DFT results

crystalline Os/amorphous Al$_{2}$O$_{3}$ gate stack, with 7 interfacial O atoms per nm² by r2SCAN meta-GGA (remark: a learned potential made the glass; this method failed its lab check) → effective work function (EWF) 6.119 eV
LuTi/amorphous HfO$_{2}$ gate stack by r2SCAN meta-GGA (remark: a learned potential made the glass; this method failed a lab check: effective work function on HfO₂) → effective work function (EWF) 3.30 eV